DFT results

C14H12O10Pb2S2 [P21/c] was studied in r2SCAN+rVV10, where its ⟨q_Bader⟩(Pb) equals 1.57 e, its ⟨q_Bader⟩(H) equals 0.08 e, its ⟨q_Bader⟩(C) equals 0.19 e, its ⟨q_Bader⟩(O) equals -1.35 e and its ⟨q_Bader⟩(S) equals 3.39 e.

Zr2CrSi2 [P4/mbm, tetragonal] was studied in r²SCAN, where its formation energy per atom equals -0.69 eV per atom.

Within r2SCAN + SOC, electrons as charge carriers in Rb3(B12H12)Cl [R-3m, rhombohedral] is found to have a Seebeck coefficient S at T = 900 K and doping concentration 1e+18 cm⁻³ of -541 μV/K, a Seebeck coefficient S at T = 900 K and doping concentration 1e+19 cm⁻³ of -345 μV/K and a Seebeck coefficient S at T = 900 K and doping concentration 1e+20 cm⁻³ of -168 μV/K.

Within r2SCAN+rVV10, a hexagonal BN (0001)/Ni (111) junction (remark: this method missed its lab check) is found to have an out-of-plane static permittivity of the film's bulk crystal of 3.34 and an electronic contribution to the film material's bulk dielectric constant along the normal of 2.77.

A Pd dopant on a Pt site (12-fold site) in Pt5Sn2 [P4/mmm, tetragonal] (sublattice concentration 1/20) was studied in PBEsol, where its mean density of states in a window of roughly ±0.4 eV centred on E_F equals 0.277 states/eV per atom.

Within r2SCAN + SOC, electrons as charge carriers in TbCoSi3 [I4mm, tetragonal] (remark: The undoped crystal's own electrons and holes change the coefficient by 10 μV/K or more up to 10²¹ per cm³ at 300 K, up to 10²¹ at 600 K and up to 10²¹ at 900 K, and the second set's often at heavier doping and lower temperature too. Those values, of which some even have their sign reversed, hang on the overlap, and on giving electrons and holes the same relaxation time) is found to have a Seebeck coefficient S at T = 900 K and doping concentration 1e+18 cm⁻³ of -1 μV/K, a Seebeck coefficient S at T = 900 K and doping concentration 1e+19 cm⁻³ of -1 μV/K, a Seebeck coefficient S at T = 900 K and doping concentration 1e+20 cm⁻³ of -1 μV/K and a Seebeck coefficient S at T = 900 K and doping concentration 1e+21 cm⁻³ of -3 μV/K.

Heusler ErAu2In was studied in r²SCAN, where its formation energy per atom equals -0.79 eV per atom.

Within r2SCAN+rVV10, KNdS2 [R-3m, rhombohedral] (at T = 300 K) is found to have an ω at 50% κ_ph accumulation (100 nm grains) of 77 cm⁻¹ and an ω at 90% κ_ph accumulation (100 nm grains) of 137 cm⁻¹.

Ca2ZnAl [Amm2, orthorhombic] was studied in r²SCAN, where its absorption cross section per unit volume of a small sphere in water from 400 to 700 nm equals 34 μm²/μm³ and its absorption cross section per unit volume of a small sphere in water from 700 to 1350 nm equals 5.0 μm²/μm³.

Ti6N [P-31m, trigonal] ((0001) plane strained biaxially by +0.5%) was studied in r²SCAN, where its volume equals 15.5 Å³ per atom.

Within r2SCAN+rVV10, Ba3TeO4Br2 [Amm2] is found to have a 5p-projected electron count per Ba site in the occupied bands of 5.9, a normalized first moment of the occupied Ba 5p projected density of states about the VBM of -10.96 eV, a 5s-projected electron count per Te site in the occupied bands of 1.3, a normalized first moment of the occupied Te 5s projected density of states about the VBM of -8.08 eV, a 5p-projected electron count per Te site in the occupied bands of 2.0 and a normalized first moment of the occupied Te 5p projected density of states about the VBM of -3.77 eV.

A N dopant on a Se site in YCuSe2 [C2/m, monoclinic] (4i site at (0.38, 0, 0.71), under the growth conditions most favorable for the defect) was studied in r2SCAN with HSE06 band edges, where its E_form at the VBM (q = 0) equals 3.03 eV and its E_form at the VBM (q = -1) equals 3.07 eV.

Within r²SCAN, Ta2V3C4 [C2/m, monoclinic] is found to have a stiffness coefficient c44 of 163 GPa, a stiffness coefficient c55 of 180 GPa, a stiffness coefficient c66 of 142 GPa, a stiffness coefficient c15 of -1.0 GPa, a stiffness coefficient c25 of -6.1 GPa and a stiffness coefficient c35 of 62.1 GPa.

Within r²SCAN, Ti5Ru6Ga [Immm, orthorhombic] is found to have a shortest Ti–Ru distance of 2.60 Å and a shortest Ru–Ga distance of 2.66 Å.

MgInSn2 [Cmcm, orthorhombic] was studied in r²SCAN, where its average Bader volume per Mg atom equals 7.8 Å^3, its average Bader volume per In atom equals 30.4 Å^3 and its average Bader volume per Sn atom equals 34.1 Å^3.

Within r²SCAN, the Mössbauer hyperfine parameters of 193Ir in Mg5Ir4Sn [C2/m, monoclinic] is found to have an average isomer shift relative to Ir metal of -0.41 mm/s.

PaAu2Sn [Fm-3m, cubic] was studied in PBEsol, where its volume equals 21.1 Å³ per atom.

Ag3PuBr2F6 [C2/m, monoclinic] was studied in r2SCAN+U, where its magnetisation μ_0M equals 0.15 T.

Within r²SCAN, La3Sc2Ga3O12 [Ia-3d, cubic] is found to have a net magnetization of 0.00 μB/atom.

Within BEEF-vdW, MgSiPSb [I212121] is found to have a volume of 25.7 Å³ per atom.

Gd4GaSbS9 [Aea2] was studied in r2SCAN shifted to the HSE06 gap, where its refractive index n_a at 589 nm equals 2.91, its refractive index n along [010] at λ = 589 nm equals 2.83 and its real part of the refractive index for E ∥ c at 589 nm equals 2.75.

Ba3CaIr2O9 [P-3m1] was studied in r²SCAN, where its vibrational Helmholtz free energy at 50 K equals 55 meV per atom, its vibrational Helmholtz free energy at 100 K equals 52 meV per atom, its vibrational Helmholtz free energy at 200 K equals 40 meV per atom, its vibrational Helmholtz free energy at 298 K equals 18 meV per atom, its vibrational Helmholtz free energy at 600 K equals -85 meV per atom and its vibrational Helmholtz free energy at 1000 K equals -278 meV per atom.

Cs2InCl5 [P4/mmm, tetragonal] (uniaxial strain ∥ [100]: +0.5%) was studied in MN12-SX, where its computed energy gap equals 3.81 eV.

Within Boltzmann equation in r2SCAN+U, InMoO4 [Cmmm, orthorhombic] is found to have a relative contribution of phonon coherences to the lattice thermal conductivity at 300 K (BTE, r2SCAN+U) of 2.35 % and a r2SCAN+U average phonon linewidth-to-frequency ratio at 300 K of 2.3 %.